Simulation summary

| crystal | symmetry | functional | result |
|---|---|---|---|
| Nb5Ge3 | I4/mcm | rev-vdW-DF2 | unit cell volume 531.5 Å³; number of formula units Z 4; volume per atom 16.61 Å³ |
| Cr2Fe | Fmmm, no. 69 | PBEsol | unit cell volume 131.9 Å³; number of formula units Z 4 |
| Tm5SiS5 | C2/m, no. 12 | r2SCAN | cell volume 497.0 Å³; number of formula units Z 2; volume per atom 22.59 Å³ |
| NbWSe4 | P-6m2, no. 187 | GFN1-xTB (tight binding) | unit cell volume (6 atoms) 109.9 Å³ |
| Ca2AuGa | P4/mmm | r2SCAN | conventional cell volume (4 atoms) 95.92 Å³; volume per atom 23.98 Å³ |
| Hf4CN3 | Cmmm, no. 65 | PET-MAD-S 1.6 (machine-learned potential) | conventional cell volume 189.9 Å³; number of atoms in the cell 16 |
| natalyite (NaVSi2O6) | - | rVV10 | unit cell volume 437.6 Å³; number of atoms in the cell 40 |
| Co2SbAsO2 | P21, no. 4 | r²SCAN+rVV10 | volume of the conventional unit cell 149.2 Å³; number of atoms in the cell 12 |
| NaNbMoO6 | Ima2, no. 46 | r²SCAN+U | unit cell volume 561.2 Å³; number of atoms in the cell 36; volume per atom 15.59 Å³ |
| Ge2TeS6 | C2, no. 5 | r²SCAN+rVV10 | cell volume V (36 atoms) 964.8 Å³ |
| SrCoPdO6 | P-31c, no. 163 | CHGNet 0.3.0 (machine-learned potential) | unit cell volume (18 atoms) 242.6 Å³ |
| Au2HfO5 | P21/c | r2SCAN | unit cell volume (32 atoms) 414.4 Å³ |
| Nb | Fddd | PBEsol | conventional cell volume 142.2 Å³; number of atoms in the cell 8 |
| Sr2InO4 | I4/mmm | HSE06 | unit-cell volume (14 atoms) 213.6 Å³; volume per atom 15.26 Å³ |
| CdHg2Zn2Te5 | C2, no. 5 | r2SCAN | unit cell volume (20 atoms) 648.8 Å³ |
| InGa3PAs3 | Pmm2, no. 25 | PBEsol | unit cell volume (8 atoms) 186.2 Å³ |
| Ce4IrBr5 | C2/m | r²SCAN+U | conventional cell volume (20 atoms) 689.8 Å³; volume per atom 34.49 Å³ |
| PbCdSe2 | Pmmn, no. 59 | rev-vdW-DF2 | volume of the unit cell 234.5 Å³; number of formula units Z 2; volume per atom 29.32 Å³ |
| TaCo4Al5 | P4/mmm, no. 123 | PBEsol | volume of the unit cell (10 atoms) 122.4 Å³; volume per atom 12.24 Å³ |
| Sn7Ge | P-43m, no. 215 | GFN1-xTB (tight binding) | unit cell volume 261.3 Å³; number of atoms in the cell 8 |
| Lu5Ge3 | Pnma | r2SCAN | unit cell volume (Z = 4) 744.6 Å³; volume per atom 23.27 Å³ |
| Nb2V3Mo | R-3m, no. 166 | mBEEF | volume of the unit cell (hexagonal axes) 276.4 Å³; number of atoms in the cell 18 |
| W6MoRh | Cmmm, no. 65 | HISS | cell volume 246.7 Å³; number of atoms in the cell 16 |
| RbAlAsH | R3m, no. 160 | PET-MAD-S 1.6+D3(BJ) (machine-learned potential) | unit cell volume (hexagonal axes, 12 atoms) 272.5 Å³ |
| IrPdCuAl | F-43m, no. 216 | r2SCAN | conventional cell volume (16 atoms) 213.2 Å³ |
| RbLa20Ag3S32 | I-4, no. 82 | r²SCANh | volume of the conventional unit cell 2696 Å³; number of formula units Z 2 |
| KNa4CuO2Se | P4/mmm, no. 123 | r2SCAN | volume of the unit cell 186.1 Å³; number of formula units Z 1; volume per atom 20.68 Å³ |
| La8P4Se3 | C2/m, no. 12 | r²SCAN+rVV10 | volume of the unit cell (Z = 2) 880.8 Å³ |
| Hf2MoZn2 | Cmmm, no. 65 | r2SCAN | volume of the conventional unit cell (10 atoms) 177.0 Å³ |
| NaCl-type CsF | - | r²SCAN+rVV10 | unit cell volume 210.6 Å³; number of atoms in the cell 8; volume per atom 26.32 Å³ |
| SrMnSb2 | Pnma, no. 62 | r2SCAN | unit cell volume 457.4 Å³; number of atoms in the cell 16 |
| Hf3Rh2PdAl3 | P-62m | r2SCAN | volume of the conventional unit cell 152.1 Å³; number of atoms in the cell 9 |